Calculated properties

## Y4N3 in Pm-3m
r²SCAN results
volume of the unit cell (7 atoms): 117.6 Å³

## potassium diselenide (K$_{2}$Se$_{2}$) in P$\bar{6}$2m
r2SCAN+rVV10 results
volume of the unit cell (12 atoms): 406.0 Å³
volume per atom: 33.83 Å³

## AgInGeO$_{4}$ in I$\bar{4}$
PBEsol results
volume of the unit cell (14 atoms): 226.9 Å³

## zirconium titanate (ZrTiO$_{4}$) in C2/m
SevenNet-l3i5 (machine-learned potential) results
volume of the unit cell (24 atoms): 330.4 Å³

## NbVW$_{2}$ in P2/m
PBE results
volume of the unit cell: 127.2 Å³
number of formula units Z: 2

## SnZnTe$_{2}$ in P6$_{3}$mc
rev-vdW-DF2 results
volume of the unit cell: 268.5 Å³
number of formula units Z: 2
volume per atom: 33.57 Å³

## MoRu in P4/mmm
PET-OMat-S (machine-learned potential) results
volume of the unit cell (Z = 1): 29.62 Å³

## lithium hydride (LiH) in F$\bar{4}$3m
r2SCAN+rVV10 results
volume of the unit cell: 78.56 Å³
number of atoms in the cell: 8

## AlSnS2 in I4/mcm
r²SCAN results
volume of the unit cell: 381.8 Å³
number of formula units Z: 4

## Sr2B in C2/m
r²SCAN results
volume of the unit cell: 3643 Å³
number of formula units Z: 32
volume per atom: 37.95 Å³

## Sc$_{9}$Bi$_{3}$C$_{2}$N in P$\bar{3}$m1
r2SCAN+SOC results
volume of the unit cell: 279.4 Å³
number of atoms in the cell: 15

## Ni3Al4O9 in C2/m
r²SCAN results
volume of the unit cell: 604.8 Å³
number of atoms in the cell: 64